DFT results

Crystal, Symmetry, Functional, Calculated smallest direct gap [eV]
SnPbGe₂Te₄, R3m, DFT-HSE06, 0.88